Computed values

| formula | space group | case | functional | remark | result |
|---|---|---|---|---|---|
| intermetallic VCo2Ni | R-3m, no. 166 | - | DFT (r2SCAN) | - | 1D u_rms(V) at 0 K 0.040 Å; 1D u_rms(Co) at 0 K 0.037 Å; 1D u_rms(Ni) at 0 K 0.039 Å |
| intermetallic ZrTiCo11 | Imm2, no. 44 | - | DFT (r2SCAN) | - | zirconium site moment -0.33 Bohr magnetons; titanium site moment -0.48 Bohr magnetons |
| cobalt iridium antimonide (Co2IrSb6) | P-31m, no. 162 | - | DFT (r2SCAN) | - | plasma frequency 3.13 eV; v_F,rms 4.20 ×10⁵ m/s; figure of merit ρ_0λ 21.9 ×10⁻¹⁶ Ω m²; plasma frequency along the direction where it is lowest 3.06 eV; largest intraband plasma frequency 3.28 eV; resistivity scaling figure of merit ρλ for the best axis 19.0 ×10⁻¹⁶ Ω m² |
| potassium silver neptunium bromide (KAgNpBr6) | P-31c, no. 163 | - | r2SCAN+U | - | energy separation between the spin-up and spin-down valence band maxima 0.08 eV; conduction band edge splitting ΔE_c between spin channels 0.83 eV |
| Ba2CdS3 | Pnma | at 300 K | r2SCAN+rVV10 | - | cutoff frequency for 50% of the phonon heat transport 38 1/cm; cutoff frequency for 90% of the phonon heat transport 93 1/cm |
| half-Heusler PdYSb | F-43m, no. 216 | - | r2SCAN + spin-orbit coupling | - | energy separation between the VBM and the split-off band 0.29 eV; valence-band spin splitting Δ_v 0.00 meV; conduction band spin-splitting energy 8 meV; conduction-band spin-splitting coefficient α 0.19 eV Å |
| Tl3ZnAsSe4 | P1, no. 1 | - | PET-MAD-S 1.6+D3(BJ) (machine-learned potential) | - | minimum optical phonon frequency ω_min at the Γ point (imaginary modes negative) 41.93 1/cm |
| stannite Cu2CdSnS4 | I-42m | Li on Cd's site | r2SCAN with HSE06 band edges | - | (0/−1) defect level above the top of the valence band 0.06 eV; (0/−1) defect level below the bottom of the conduction band 1.00 eV |
| CdPoI | C2/m | - | r2SCAN+rVV10 | - | convex hull distance ΔE_hull 27 meV/atom; cohesive energy E_c 2.18 eV per atom; volumetric mass density 6.45 g/cm³; E_form (SOC) -0.383 eV per atom |
| scandium nickel silicide (Sc2Ni3Si) | P63/mmc, no. 194 | - | DFT (r2SCAN) | - | G-modulus 85 GPa; Young's modulus 216 GPa |
| W2TeSe3 | Cmce | - | r2SCAN+rVV10 | - | total magnetic moment per atom 0.0 μB/atom |
| Sc2AsS | R-3m, no. 166 | - | DFT (r2SCAN) | - | ρ(300 K) 19 μΩ-cm |
| intermetallic YPd7Au4 | P-1, no. 2 | - | DFT (r2SCAN) | - | Y-4d N(E_F) per eV per Y atom 0.16; Pd-4d N(E_F) per eV per Pd atom 0.26; Au-5d N(E_F) per eV per Au atom 0.077 |
| Ti2S2SeTe | P3m1 | - | rVV10 | - | minimum optical phonon frequency ω_min at the Γ point (imaginary modes negative) 31.12 1/cm |
| Ca2Sn(100) on top of BiGaO3(100) | - | - | r2SCAN+rVV10 with HSE06 band edges | - | VBM of Ca2Sn relative to BiGaO3 2.84 eV; CBM of Ca2Sn relative to BiGaO3 0.274 eV |
| silver tin fluoride (Ag2SnF7) | C2/c, no. 15 | - | DFT (r2SCAN) | - | largest phonon frequency in the Brillouin zone 573 1/cm; highest LO phonon frequency at Γ 571 1/cm; first moment of the normalized phonon density of states 242 1/cm; θ_D (from mean phonon frequency) 464 K; largest phonon band gap 25 1/cm; zero-point energy (ZPE) 45.0 meV/atom |
| barium dysprosium iron oxide (BaDyFe4O7) | P1, no. 1 | at 300 K | r2SCAN+U | - | ω at 50% κ_ph accumulation (100 nm grains) 49 1/cm; ω at 90% κ_ph accumulation (100 nm grains) 232 1/cm |
| ZnS(110)/LaRu2 interface | - | - | r2SCAN with HSE06 band edges | this method failed its lab check | electron Schottky barrier 0.95 eV; hole Schottky barrier 2.41 eV |
| sodium lithium lanthanum antimonide (NaLi2LaSb2) | P-3m1, no. 164 | - | DFT-PBEsol | doubtful | direction-averaged optical dielectric constant 14.37; directionally averaged long-wavelength refractive index 3.791 |
| BaAl2Si2 | I4/mmm | electrons | r2SCAN + spin-orbit coupling | The undoped crystal's own electrons and holes change the coefficient by 10 μV/K or more up to 10²¹ per cm³ at 300 K, up to 10²¹ at 600 K and up to 10²¹ at 900 K, and the second set's often at heavier doping and lower temperature too. Those values, of which some even have their sign reversed, hang on the overlap, and on giving electrons and holes the same relaxation time. r2SCAN can close a real gap. HSE06 gives these bands no gap | thermoelectric power (TEP) at room temperature with doping of 1e+18 per cubic centimetre 2 uV/K; thermoelectric power (TEP) at room temperature with doping of 1e+19 per cubic centimetre 2 uV/K; thermoelectric power (TEP) at room temperature with doping of 1e+20 per cubic centimetre 1 uV/K; thermoelectric power (TEP) at room temperature with doping of 1e+21 per cubic centimetre 0 uV/K |
| Sc4Rh7P6 | Im-3m | - | DFT (r2SCAN) | - | unscreened free-electron (Drude) plasma energy 2.89 eV; lowest plasmon frequency 19.67 eV; solar absorptivity of the opaque material 49 %; visible light transmission (VLT) through a 10 nm film 21 %; average interband contribution to Im(ε) in the 800–2500 nm range 22 |
| intermetallic CoIr2Pt | P4mm, no. 99 | - | DFT (r2SCAN) | metallic, and in good metals electrons carry most of the heat | Pugh's ratio B/G 1.91; longitudinal sound velocity 5.00 km s⁻¹; v_t 2.78 km s⁻¹; average acoustic velocity 3.09 km s⁻¹; θ_Debye 384 K; minimum phonon thermal conductivity 1.0 W m⁻¹ K⁻¹ |
| sodium zinc arsenate | P63, no. 173 | - | DFT (r2SCAN) | - | mean Bader charge on sodium atoms 0.90 e; mean Bader charge on zinc atoms 1.35 e; mean Bader charge on arsenic atoms 2.82 e; mean Bader charge on oxygen atoms -1.27 e |
| Cs2GeTe3(010) surface | C2/m, no. 12 | - | r2SCAN+rVV10 | - | surface energy σ 0.2 J m-2 |